r2SCAN predicts that Hg9(AsO4)4 (space group R3c) has an energy spacing of the two uppermost valence bands of 0.00 eV.

r2SCAN with HSE06's shift predicts that non-crystalline Zr₀.₅₃Ta₀.₄₇Ox (remark: a learned potential made the glass) has a calculated Tauc gap of 4.877 eV and an index of refraction at 633 nm of 2.168.

PET-OMat-S (machine-learned potential) predicts that AgHg2GaTe4 (space group I-42m) (-0.75% biaxial strain in the (001) plane) has an energy difference ΔE with respect to the unstrained lattice of 0.442 meV atom⁻¹ and a mean in-plane stress σ_∥ (positive = tensile) of -0.287 GPa.

r2SCAN+rVV10 gives V₄SiAs₄ (space group Pmmn) a maximum magnetic moment on an individual atom of 0.73 μB, a volume magnetization μ_0M of 0.00 T and an unsigned degree of spin polarisation at E_F of 7 %.

r2SCAN+U gives Ba₃Mn₂TiO₉ (space group P6₃/mmc) a ratio of bulk to shear moduli (K/G) of 1.61, a longitudinal sound velocity of 6.63 km s⁻¹, a transverse speed of sound of 3.87 km s⁻¹, a mean sound velocity v_m of 4.29 km s⁻¹, a θ_Debye of 547 K and a minimum lattice thermal conductivity of 1.5 W/mK.

r2SCAN+SOC gives Ca₃Ni₈Sn (space group R3m) a μ₀M_spin of 0.09 T.

HSE06 predicts that a C(O) center in non-crystalline lanthanum-oxygen (40 at.% La and 60 at.% O) (mean over sites) (remark: this method failed its lab check; a learned potential made the glass; often metastable) has an E(-1/0) - E_VBM of 3.56 eV and an E_CBM - E(-1/0) of 1.21 eV.

HSE06+SOC predicts that mobile electrons in CaAu₂F₈ (space group I422) has a (PF/τ)_max (300 K) of 16 ×10¹⁰ W/(m K² s), a (PF/τ)_max (600 K) of 27 ×10¹⁰ W/(m K² s) and a (PF/τ)_max (900 K) of 28 ×10¹⁰ W/(m K² s).